r²SCAN+rVV10 gives an α-Ga(001)/hexagonal GaN(112̄0) junction (remark: this method failed a lab check: work of separation) a work of separation W_sep of 1.46 J/m².